DFT results

Calculations on Cd2OS [#36] with DFT-r2SCAN yield a strongest infrared line of 190 cm-1, a strongest infrared line's intensity of 308 km/mol, a total infrared intensity of 2002 km/mol and a highest polar longitudinal frequency of 512 cm-1.
Calculations on Ti2AlSi [P4/mmm] with HSE12 yield an elastic constant C13 of 86.80 GPa, an elastic constant C33 of 245.1 GPa, an elastic constant C44 of 133.9 GPa, a Poisson's ratio (Hill average) of 0.224, a longitudinal speed of sound in a polycrystal of 8.037 km/s and a transverse speed of sound in a polycrystal of 4.794 km/s.